At the HSE06 hybrid DFT level, LaRhGa4Si2 (P4/mmm) shows a softest optical mode frequency at q = 0 (negative if unstable) of 68.30 cm-1. According to HSE06 hybrid DFT, RbLi2TaSe4 (Ama2) has a calculated VBM–CBM gap of 3.0 eV. At the r2SCAN, from the optical spectrum level, Na2Al2GeSb (P4mm) shows a free-carrier plasma frequency ωp of 4.38 eV. At the r2SCAN meta-GGA level, KYO2 (R-3m) shows a bulk modulus K of 89 GPa. According to r2SCAN meta-GGA, a MoFe2B4(011) slab (Immm) (top layer Mo, then Fe) has a WF of 4.1 eV. According to HSE06 + SOC, holes in RbLi2(NH2)3 (Cmcm) has a S (300 K, doping 1e+18 cm⁻³) of 650 μV K⁻¹, a S (300 K, doping 1e+19 cm⁻³) of 452 μV K⁻¹, a S (300 K, doping 1e+20 cm⁻³) of 257 μV K⁻¹ and a S (300 K, doping 1e+21 cm⁻³) of 83 μV K⁻¹. At the r2SCAN meta-GGA level, LuTa3O9 (Pnma) (evaluated at temperature T = 300 K) shows a percentage ratio of third-order to harmonic forces under classical thermal sampling of 12, a percentage of the inverse lifetime of heat-carrying phonons due to four-phonon collisions of 6 and a percentage of κ_lat carried by phonon coherences of 17. At the r2SCAN meta-GGA level, Y2NiGe6 (Cmmm) shows an unscreened Drude plasma frequency ħω_p of 4.72 eV, a minimum principal-axis bare plasma energy ħω_p,min of 2.23 eV, an energy of the lowest-lying plasmon of 16.14 eV, a localized surface plasmon resonance quality factor −ε1/ε2 at 633 nm of 0.10, a solar absorptance αs (opaque) of 40 % and a luminous transmittance of a 10 nm thick film of 22 %. According to Boltzmann equation in r2SCAN, with Mg's mass set to 65.4, ordered MgSe0.5S0.5 (P-4m2) (temperature: 300, grain: 20, mass of: Mg, mass: 65.4) has an average lattice thermal conductivity at room temperature for a grain size of 20 nm (BTE, r2SCAN, atomic mass of one element modified) of 3.98 W m⁻¹ K⁻¹. According to r2SCAN+rVV10, a Rb2C6O4Br2·2H2O(11-1) slab (P2_1/c) (top layer Br (out of BrH), then half a plane of Rb2O2, H (out of BrH) and OH, from the bulk band edges) has a surface IP of 4.9 eV. Measurements on Bi2Te3 (R-3m) find a formation enthalpy of -79 kJ/mol (trigonal). According to HSE06+D3, rhombohedral Bi2Te3 (R-3m) has a formation energy from the elements of -0.3 eV per atom. At the r2SCAN meta-GGA level, GaAlAsBi (P3m1) shows a mass density of 5.829 g/cm^3, a mean nearest-neighbour distance of 2.540 Å, a unit-cell parameter a of 4.227 Å, a lattice parameter c of 7.008 Å and a mean distance between the bismuth site and the 4 closest atoms of 2.685 Å. At the r2SCAN meta-GGA level, TiTaCrRh (F-43m) shows a total DOS at the Fermi energy calculated with SOC of 0.25 per eV per atom and an E_coh with spin-orbit coupling of 5.56 eV per atom. At the r2SCAN meta-GGA level, Zr2AgGa3 (Cm) shows an ε2 at 3 eV excluding the intraband (Drude) term of 16 and an ε2 at 5 eV excluding the intraband (Drude) term of 13. At the r2SCAN+rVV10 level, CaHAt2 (P-1) shows a distance between nearest hydrogen atoms of 0.74 Å, a distance between the nearest hydrogen and astatine atoms of 3.07 Å and a distance between the nearest calcium and astatine atoms of 3.23 Å. At the r2SCAN+rVV10 shifted to the HSE06 gap level, K2CuNbS4 (Fddd) shows an a-axis refractive index at 589 nm of 2.58, a b-axis refractive index at 589 nm of 2.39 and an index of refraction for c-polarized light (589 nm) of 2.32. At the r2SCAN meta-GGA level, Ir2CoGa (P4/mmm) shows an EFG asymmetry (Co) of 0.00, a principal EFG component Vzz at the Ga site of -1.53 ×10²¹ V/m² and an EFG asymmetry (Ga) of 0.00. According to r2SCAN meta-GGA, YScPdAu (Amm2) has a total DOS at the Fermi energy calculated with SOC of 0.57 per eV per atom. At the HSE06 + SOC level, Mg0.3125Zn0.6875O/Mg0.25Cd0.125Zn0.625O on GaN(10−10) shows a CBO (second layer − the first layer) of -0.386 eV, a calculated Eg(first layer) of 3.13 eV and a calculated Eg(second layer) of 2.71 eV. At the BLYP level, a 2D form of CoPtSe4 shows a D(E) averaged from about 0.4 eV below to about 0.4 eV above EF of 0.834 states/eV per atom. At the r2SCAN meta-GGA level, Sr2IrAgC (P4/mmm) shows a CIELAB lightness L* of 73, a color coordinate a* of -1, a color parameter b* of 5 and a chroma C* of 5. According to r2SCAN+rVV10, the (0001) surface of 1T-TiSe2 (P-3m1) has a surface energy γ of 0.2 J/m^2. According to dielectric-dependent PBE0, amorphous Ta0.8B0.2O2.3 on GaN (remark: a learned potential made the glass) has a calculated band-gap energy of the gate insulator of 5.851 eV. At the HSE06 hybrid DFT level, ordered GaTe0.5Se0.5 (R-3m) shows a softest optical mode frequency at q = 0 (negative if unstable) of 69.02 cm-1. At the r2SCAN meta-GGA level, HfTiZnGa (I-4m2) shows a ρλ along the worst axis of 32.3 ×10⁻¹⁶ Ω m². At the r2SCAN meta-GGA level, NiRhPtZn (I-4m2) shows an ε2 at 3 eV excluding the intraband (Drude) term of 14 and an ε2 at 5 eV excluding the intraband (Drude) term of 6.2. According to r2SCAN+U, a NiAu2F8(001) slab (P2_1/c) (top layer F, then F and Au, from the bulk band edges) has a CBM depth below vacuum of 7.7 eV. According to r2SCAN meta-GGA, CrNi6In (P4/mmm) has a reflectivity (450 nm) of 62 %, a reflectivity (550 nm) of 68 %, a reflectivity (633 nm) of 71 % and a reflectivity (650 nm) of 70 %. At the r2SCAN+U level, Ni2MnPtO8 (P2/m) (at 300 K) (remark: metallic, and in good metals electrons carry most of the heat; the lattice part leaves out scattering by electrons, so may be too high) shows a lattice heat conductivity of 17 W m⁻¹ K⁻¹, a lattice thermal conductivity κl in the absence of isotopic disorder of 17 W m⁻¹ K⁻¹, a κph with boundary scattering for 100 nm grains of 11 W m⁻¹ K⁻¹, a thermal diffusivity α (lattice only) of 5.4 mm²/s, an isochoric heat capacity Cv of 3.19 MJ/(m³ K) and a heat-capacity-weighted anharmonic linewidth (% of frequency) of 1.0. At the r2SCAN meta-GGA level, CoCu7 (Fm-3m) shows a per-atom electron population of the occupied Co(3d) states of 7.8, a centroid of the occupied Co 3d PDOS (EF = 0) of -2.54 eV, a per-atom electron population of the occupied Cu(3d) states of 9.8 and a centroid of the occupied Cu 3d PDOS (EF = 0) of -3.01 eV. At the r2SCAN meta-GGA level, Pd4CuIn (C2/m) shows a CIELAB lightness L* of 80, a color coordinate a* of 0.00, a color parameter b* of 6 and a chroma C* of 6. At the DFT (PBEsol) level, Mn2CrGeS6 (R3) shows a softest optical mode frequency at q = 0 (negative if unstable) of 130.4 cm-1.